First-principles data

YbPt in No. 63 / r²SCAN / volume of the unit cell 174.2 Å³ / number of formula units Z 4
Lu2Hf2O7 in No. 12 / r²SCAN / cell volume (22 atoms) 343.2 Å³ / volume per atom 15.60 Å³
LiAlSi2N4 in No. 31 / r²SCAN / unit cell volume (16 atoms) 154.4 Å³ / volume per atom 9.650 Å³
Sn2TiSe6 in No. 12 / r2SCAN+rVV10 / unit-cell volume 454.0 Å³ / number of formula units Z 2 / volume per atom 25.22 Å³
SrYPtGa in No. 38 / LDA / cell volume V 193.0 Å³ / number of atoms in the cell 8
Pb2SeTe in P3m1 / PBE+rVV10L / unit cell volume 160.0 Å³ / number of atoms in the cell 4 / volume per atom 39.99 Å³
Zn9Li in No. 123 / SOGGA / unit cell volume (Z = 1) 140.4 Å³
Mo3SeS3 in R-3 / r2SCAN+rVV10 / unit cell volume (hexagonal axes, Z = 6) 803.0 Å³ / volume per atom 19.12 Å³